First-principles data

r2SCAN+rVV10 run on BiIn2S4(101) (space group Imma, orthorhombic), In-terminated, with In and 4 S beneath finished: work function = 5.18 eV
r2SCAN run on ZrMnRh2(100) (space group P4/mmm, tetragonal), ZrRh-terminated, with MnRh beneath finished: work function = 4.26 eV
r2SCAN run on Heusler Cu2ZrAl (space group Fm-3m), (100) surface, ending in 2 Cu over ZrAl finished: work function = 4.51 eV
r2SCAN run on Mg2InN (space group P63/mmc), (0001) surface, ending in Mg over N finished: work function = 3.55 eV
TM run on Sc2AlSi2 (space group P4/mbm), (100) surface, 9.8 Å film finished: work function = 3.53 eV
r2SCAN run on Ca4Sb2N, thin film exposing the (100) face, thickness t ≈ 10 Å (ordered-cell indices), Zn substitution at the outermost Ca sites finished: work function = 3.03 eV
PBEsol run on Pd2Al(111) (space group Fm-3m, cubic) finished: work function = 4.76 eV
r2SCAN run on A15 Mo3Al (space group Pm-3n), (100) surface finished: work function = 4.28 eV
r2SCAN run on Sc2SeS(01-12) (space group R3m, rhombohedral), Se-terminated, with Sc beneath finished: work function = 3.66 eV
r2SCAN run on MnPtAl(10-13) (space group P6_3/mmc, hexagonal) finished: work function = 4.30 eV
r2SCAN run on Pt2Ge(103) (space group I4/mmm, tetragonal) finished: work function = 4.97 eV
r2SCAN run on Zr2Ni7 (space group C2/m), (110) surface, ending in Zr over Ni and Ni finished: work function = 3.05 eV
r2SCAN+SOC run on CaRh2GaGe (space group I4mm), (100) surface, 6.2 Å film finished: work function = 4.05 eV
r2SCAN run on ZrNi4Ag (space group F-43m), (111) surface, ending in Ag over Ni finished: work function = 4.81 eV
r2SCAN run on Sr2PtSn2(001) (space group C2/m, monoclinic), SrSn-terminated, with Sr beneath finished: work function = 3.01 eV
r2SCAN+rVV10 run on In2Bi(0001) (space group P6_3/mmc, hexagonal), In-terminated, with InBi beneath finished: work function = 3.98 eV